Computed values

Compound  Symmetry  Functional  Result
AuSn$_{4}$Sb  R$\bar{3}$m, no. 166  r²SCAN+D3(BJ)-ATM  cell volume V (hexagonal axes) 496.4 Å³; number of atoms in the cell 18; volume per atom 27.58 Å³
Fe$_{3}$Co$_{3}$Ga$_{2}$  Pmmm, no. 47  DFT (r2SCAN)  unit cell volume (8 atoms) 93.92 Å³
Pb2Sn2S3Se  R-3m  DFT (r2SCAN)  cell volume (hexagonal axes) 630.7 Å³; number of formula units Z 3
rhenium triboride  R$\bar{3}$m, no. 166  DFT (r2SCAN)  unit cell volume (hexagonal axes, Z = 6) 218.4 Å³
Sr2V2O7  Cmcm  DFT (r2SCAN)  unit cell volume 524.8 Å³; number of formula units Z 4; volume per atom 11.93 Å³
ordered Sn$_{0.25}$Si$_{0.75}$O$_{2}$  P3m1, no. 156  SevenNet-l3i5+D3(BJ) (machine-learned potential)  conventional cell volume 235.6 Å³; number of atoms in the cell 12; volume per atom 19.63 Å³
BaSrPdAg  Pmmn, no. 59  DFT (r2SCAN)  cell volume (Z = 2) 254.0 Å³
LaNi$_{2}$In$_{2}$  C2/m, no. 12  DFT-PBEsol  unit cell volume 199.4 Å³; number of atoms in the cell 10
PbGa$_{2}$I$_{6}$  R3, no. 146  hybrid DFT (HSE06)  unit cell volume (hexagonal axes) 1320 Å³; number of atoms in the cell 27; volume per atom 48.89 Å³
DyPdAs  Pnma, no. 62  DFT (r2SCAN)  unit cell volume 229.0 Å³; number of formula units Z 4
Nb$_{3}$Mo  P4/mmm, no. 123  DFT-PBEsol  unit cell volume (Z = 1) 67.32 Å³
TlCo$_{3}$O$_{6}$  C2/m, no. 12  r²SCAN+U  cell volume V (20 atoms) 221.2 Å³
Nb$_{5}$CrMn$_{4}$  P4/mmm, no. 123  r²SCAN+rVV10  unit cell volume (10 atoms) 142.4 Å³
La$_{3}$Ni$_{2}$Sn$_{3}$  Cmcm, no. 63  DFT (r2SCAN)  conventional cell volume (Z = 4) 805.1 Å³
C20H10I8O4  P-1  rVV10  cell volume 676.3 Å³; number of formula units Z 1
cubic CsHgCl$_{3}$  Pm$\bar{3}$m, no. 221  r²SCAN+rVV10  cell volume 147.3 Å³; number of formula units Z 1
gamma-Sr$_{2}$GeSe$_{4}$  -  DFT-PBE  conventional cell volume 841.1 Å³; number of atoms in the cell 28
Ga$_{4}$Al$_{3}$N$_{4}$P$_{3}$  Cm, no. 8  DFT (r2SCAN)  volume of the unit cell (28 atoms) 403.3 Å³
TlBi$_{8}$Ga$_{14}$IrO$_{36}$  P2, no. 3  r²SCANh  volume of the unit cell 796.8 Å³; number of atoms in the cell 60; volume per atom 13.28 Å³
FeNiP  P$\bar{6}$2m, no. 189  DFT (r2SCAN)  unit cell volume (Z = 3) 101.2 Å³
AlGe$_{26}$Te$_{27}$  Fm$\bar{3}$m, no. 225  HSEsol  unit-cell volume 5584 Å³; number of atoms in the cell 216; volume per atom 25.85 Å³
Nb$_{4}$CoZn  P4/mcc, no. 124  DFT-PBEsol  volume of the conventional unit cell 189.6 Å³; number of formula units Z 2
NbRuSn  P$\bar{6}$2m, no. 189  DFT (r2SCAN)  unit-cell volume (9 atoms) 155.2 Å³; volume per atom 17.24 Å³
AlBN$_{2}$  Cm, no. 8  DFT (LDA)  unit cell volume (8 atoms) 70.58 Å³